Computed values

| Compound | Theory | Remark | Result |
|---|---|---|---|
| Fm-3m HfO2(111) on Fm-3m Be2C(111) | r2SCAN+rVV10 | - | W_sep 0.67 J/m²; minimum distance across the interface d_min 1.74 Å; interface dipole -0.01 eV |
| I4/mcm KN3(001) on R-3m LaCuO2(11-20) | r2SCAN+rVV10 | - | W_sep 0.542 J/m²; minimum distance across the interface d_min 2.66 Å; interface dipole 1.86 eV |
| Cu₃TaSe₄(110) deposited on CuInSe₂(110) | r2SCAN+rVV10 | - | W_sep 0.632 J/m²; minimum distance across the interface d_min 2.32 Å; interface dipole -0.161 eV |
| Bi(0001)/tetragonal zirconia-type ZrO₂(101) | r2SCAN+rVV10 | this method failed a lab check: a work of adhesion's change between two substrates | W_sep 0.330 J/m²; work of adhesion (limited to the metal's work of cohesion) 0.332 J/m²; angle of contact 86.1 deg |
| Ni(001) on Ta2O5(111) (B-type pentoxide structure) | r2SCAN+rVV10 | this method failed a lab check: a work of adhesion's change between two substrates | W_sep 1.62 J/m²; work of adhesion (limited to the metal's work of cohesion) 1.62 J/m²; angle of contact 116 deg |
| HfC(100) deposited on NdOBr(001) | r2SCAN+rVV10 | this method failed a lab check: work of separation | W_sep 0.331 J/m² |
| Fm-3m Pd(110) on Fm-3m Mg2Si(111) | r2SCAN+rVV10 | this method failed a lab check: work of separation | W_sep 3.47 J/m² |
| MgSe₂(110) deposited on HfSiO₄(101) | r2SCAN+rVV10 | - | W_sep 1.53 J/m²; minimum distance across the interface d_min 2.01 Å; interface dipole 2.12 eV |
| HfH₂(112) deposited on TiCoSb(110) | r2SCAN+rVV10 | this method failed a lab check: work of separation | W_sep 2.36 J/m² |
| Cu(111)/Ca-ended CaSnO₃(010) | r2SCAN+rVV10 | this method failed a lab check: a work of adhesion's change between two substrates | W_sep 0.90 J/m²; work of adhesion (limited to the metal's work of cohesion) 0.90 J/m²; angle of contact 121 deg |
| ZnSe(110) deposited on CuBr(110) | r2SCAN+rVV10 | - | W_sep 0.72 J/m²; closest atomic contact across the interface 2.32 Å; interface dipole -0.11 eV |
| P-4m2 InGaP2(112) [zincblende (110)] on I-42d ZnSnP2(110), fit 3 | r2SCAN+rVV10 | - | W_sep 1.85 J/m²; closest atomic contact across the interface 2.35 Å; interface dipole -0.08 eV |
| Pd(001)/Mg₂SiO₄(100) | r2SCAN+rVV10 | this method failed a lab check: a work of adhesion's change between two substrates | W_sep 1.06 J/m²; work of adhesion (limited to the metal's work of cohesion) 1.06 J/m²; angle of contact 120 deg |
| TiC(100) deposited on TiSi₂(010) (Cmcm) | r2SCAN+rVV10 | - | W_sep 2.85 J/m²; minimum distance across the interface d_min 1.86 Å; contact potential difference Φ(film) − Φ(substrate) 0.87 eV |
| Zr(0001) deposited on SrSn₂As₂(0001) | r2SCAN+rVV10 | - | W_sep 1.54 J/m²; minimum distance across the interface d_min 2.73 Å; contact potential difference Φ(film) − Φ(substrate) 0.609 eV |
| Te(101̄0) deposited on LaYO₃(100) | r2SCAN+rVV10 | - | W_sep 0.711 J/m²; minimum distance across the interface d_min 2.32 Å; interface dipole 0.959 eV |